{"compound": "half-Heusler TiPtGe", "space_group": "F4̄3m, cubic", "method": "LC-ωPBE", "calculated band gap [eV]": 5.95}
{"compound": "LaAu₅Ge₂ (lanthanum gold germanide)", "space_group": "Immm, orthorhombic", "method": "DFT (r2SCAN)", "electrons per atom (filled shells, Ge 4s)": 1.6, "band centre from the Fermi level (filled shells, Ge 4s) [eV]": -9.14, "electrons per atom (filled shells, Ge 4p)": 3.1, "band centre from the Fermi level (filled shells, Ge 4p) [eV]": -3.81}
{"compound": "Y2BiPaO8", "space_group": "P2/m", "method": "DFT (r2SCAN)", "field gradient Vzz (Y) [×10²¹ V/m²]": 4.99, "field gradient's asymmetry (Y)": 0.35, "field gradient Vzz (Bi) [×10²¹ V/m²]": 49.4, "field gradient's asymmetry (Bi)": 0.87, "quadrupole coupling size (Bi) [MHz]": 504, "highest NQR line (Bi) [MHz]": 78.7}
{"compound": "Rb₄PbO₄ (rubidium lead oxide)", "space_group": "P1̄, triclinic", "method": "DFT (r2SCAN)", "distance to the next valence band [eV]": 0.00}
{"compound": "Au₂Bi₂O₂SSe", "space_group": "P4mm, tetragonal", "method": "r2SCAN+rVV10", "density [g/cm³]": 10.93, "mean distance to the nearest neighbour [Å]": 2.539, "lattice constant a [Å]": 3.917, "lattice constant c [Å]": 9.459, "mean distance from the Au site to its 8 nearest neighbours [Å]": 2.772}
{"compound": "Cu₂In₂TeS₃", "space_group": "C2, monoclinic", "system": "F_Te, in the growth that favours it most", "method": "r2SCAN with HSE06 band edges", "remark": "further charges may be stable", "formation energy with Fermi level at valence band top (charge +1) [eV]": 0.28, "formation energy with Fermi level at valence band top (charge -1) [eV]": 2.25}
{"compound": "Y-Ni-In compound Y₆NiIn₂", "space_group": "P6̄2m, hexagonal", "method": "DFT (r2SCAN)", "quadrupole coupling size (In) [MHz]": 330, "highest NQR line (In) [MHz]": 55.1}
{"compound": "CuInSeS", "space_group": "I212121", "method": "r2SCAN with spin–orbit coupling", "remark": "The undoped crystal's own electrons and holes change the coefficient by 10 μV/K or more up to 10¹⁸ per cm³ at 300 K, up to 10¹⁹ at 600 K and up to 10²⁰ at 900 K, and the second set's often at heavier doping and lower temperature too. Those values, of which some even have their sign reversed, hang on the gap, and on giving electrons and holes the same relaxation time. r2SCAN usually makes a gap too narrow. HSE06 gives these bands a gap of 0.97 eV", "undoped Seebeck coefficient (300 K) [μV/K]": -260, "undoped Seebeck coefficient (600 K) [μV/K]": -128, "undoped Seebeck coefficient (900 K) [μV/K]": -94}